Calculated properties

SrFeOSe (Cmc2_1) | r2SCAN | ΔH_f -1.83 eV per atom